With r2SCAN, we obtain for CaZnW2O8 (space group I-4) a unit cell volume of 285.6 Å³ and a number of formula units Z of 2.
With r²SCAN+rVV10, we obtain for trigonal GeSb4Te4 (space group P-3m1) a unit cell volume of 277.7 Å³ and a number of atoms in the cell of 9.
Calculations on Si-III with Tersoff (force field) yield a unit cell volume of 293.4 Å³ and a number of atoms in the cell of 16.
Calculations on monoclinic VWO5 (space group Cm) with PET-OMat-S (machine-learned potential) yield a unit cell volume of 188.1 Å³ and a number of formula units Z of 2.
With vdW-DF2, we obtain for NiSO4·H2O (space group C2/c) a unit cell volume (Z = 4) of 366.5 Å³ and a volume per atom of 10.18 Å³.
Calculations on monoclinic Ni11Zn (space group C2/m) with r2SCAN yield a unit cell volume of 256.1 Å³, a number of atoms in the cell of 24 and a volume per atom of 10.67 Å³.
With PBEsol, we obtain for lonsdaleite (C) (space group P63/mmc) a unit cell volume (4 atoms) of 22.45 Å³.
Calculations on body-centered cubic Rb with rev-vdW-DF2 yield a unit cell volume of 173.9 Å³ and a number of atoms in the cell of 2.
With MACE-MPA-0 (machine-learned potential), we obtain for trigonal SnC (space group P3m1) a unit cell volume of 101.1 Å³ and a number of atoms in the cell of 6.
With HSE06, we obtain for rhombohedral Mg4PdAg2 (space group R-3m) a unit cell volume (hexagonal axes, 21 atoms) of 408.4 Å³ and a volume per atom of 19.45 Å³.
Calculations on ZnGeTeO6 (space group P312) with r2SCAN yield a unit cell volume (Z = 1) of 97.02 Å³ and a volume per atom of 10.78 Å³.
With r2SCAN, we obtain for RhAl2 (space group Fm-3m) a unit cell volume (12 atoms) of 198.0 Å³ and a volume per atom of 16.50 Å³.
Calculations on orthorhombic RbCuZrSe3 (space group Cmcm) with AM05 yield a unit cell volume (Z = 4) of 603.6 Å³.
Calculations on trigonal KLaFeCl6 (space group P312) with SevenNet-l3i5 (machine-learned potential) yield a unit cell volume (Z = 1) of 283.0 Å³ and a volume per atom of 31.44 Å³.
Calculations on trigonal BaIn2Ge2 (space group P-3m1) with r2SCAN yield a unit cell volume of 142.6 Å³ and a number of atoms in the cell of 5.
Calculations on trigonal KLiBe2Bi2 (space group P-3m1) with mBEEF yield a unit cell volume of 140.0 Å³ and a number of formula units Z of 1.
Calculations on orthorhombic CaPd5In7 (space group Imm2) with r2SCAN yield a unit cell volume of 516.9 Å³ and a number of formula units Z of 2.
Calculations on cubic Co (space group Fm-3m) with RPBE yield a unit cell volume of 44.72 Å³ and a number of atoms in the cell of 4.
With PBEsol, we obtain for tetragonal CoAgAl (space group I4mm) a unit cell volume (Z = 2) of 80.35 Å³.
With PBE+D3, we obtain for epsilon-GaSe a unit cell volume of 202.0 Å³ and a number of atoms in the cell of 8.
With r2SCAN, we obtain for monoclinic Mg6IrRh2Cu3 (space group C2/m) a unit cell volume of 356.0 Å³, a number of formula units Z of 2 and a volume per atom of 14.83 Å³.
Calculations on β2-Na2UF6 with r2SCAN yield a unit cell volume of 113.4 Å³, a number of formula units Z of 1 and a volume per atom of 12.60 Å³.
With PBE, we obtain for orthorhombic TiSiO4 (space group Pmma) a unit cell volume of 249.4 Å³, a number of atoms in the cell of 12 and a volume per atom of 20.78 Å³.
Calculations on Ni3CuSi2 (space group P6/mmm) with AM05 yield a unit cell volume of 75.38 Å³ and a number of formula units Z of 1.